Mg2FeTaN4 [No. 10]; PBEsol (remark: not the ground state); conventional cell volume (8 atoms): 76.36 Å³
KNa3Cu2As2 [Pm]; PBEsol; conventional cell volume (8 atoms): 178.2 Å³
wolframite-type ScTaO4 [P2/c]; LDA; conventional cell volume: 134.3 Å³; number of atoms in the cell: 12
beta-Li3N [No. 194]; LDA; conventional cell volume (Z = 2): 63.79 Å³
Ba2CaI3Br3 [No. 143]; r²SCAN+rVV10; conventional cell volume: 316.5 Å³; number of atoms in the cell: 9; volume per atom: 35.17 Å³
ZrTa5 [No. 65]; LDA; conventional cell volume: 213.2 Å³; number of atoms in the cell: 12
LaZrNO2 [No. 51]; MACE-MPA-0 (machine-learned potential); conventional cell volume (Z = 2): 146.7 Å³; volume per atom: 14.67 Å³
Sr3RhO5 [No. 2]; r2SCAN; conventional cell volume: 784.6 Å³; number of formula units Z: 6
K3Cu2MnCl9 [No. 164]; r²SCAN+U; conventional cell volume (Z = 1): 346.8 Å³
Ru2Si [No. 225]; r2SCAN; conventional cell volume: 174.5 Å³; number of formula units Z: 4; volume per atom: 14.54 Å³
LiICl [No. 1]; HISS; conventional cell volume (Z = 2): 189.4 Å³; volume per atom: 31.57 Å³
Ba2SnS3 [P-3m1]; PBEsol; conventional cell volume (6 atoms): 174.9 Å³
WMoS6 [No. 123]; r2SCAN; conventional cell volume: 202.9 Å³; number of formula units Z: 1
GeSi2N4 [No. 160]; LDA; conventional cell volume (hexagonal axes): 366.3 Å³; number of formula units Z: 6
Ru7Fe5B3 [No. 10]; PBE; conventional cell volume (Z = 2): 354.0 Å³; volume per atom: 11.80 Å³
Pd4Pt2CoAl2 [No. 8]; PBEsol; conventional cell volume: 250.8 Å³; number of formula units Z: 2; volume per atom: 13.93 Å³
SmNiH3 [No. 63]; r2SCAN; conventional cell volume (Z = 4): 198.4 Å³
AgBiW2O8 [No. 12]; PBEsol; conventional cell volume (48 atoms): 635.4 Å³; volume per atom: 13.24 Å³
Na2NiAs2 [Cmcm]; PBE; conventional cell volume (Z = 4): 428.3 Å³
Ti3Co2IrAl6 [No. 65]; HSE06; conventional cell volume (Z = 2): 335.9 Å³
LiVMo2Se6 [P63/mcm]; r2SCAN; conventional cell volume: 408.0 Å³; number of formula units Z: 2
MgNi5As2 [No. 11]; r2SCAN; conventional cell volume: 206.1 Å³; number of atoms in the cell: 16
Ta4S9Br8 [I4mm]; r²SCAN+rVV10; conventional cell volume: 1134 Å³; number of formula units Z: 2
BaLaBi [No. 139]; PBE; conventional cell volume: 484.8 Å³; number of formula units Z: 4; volume per atom: 40.40 Å³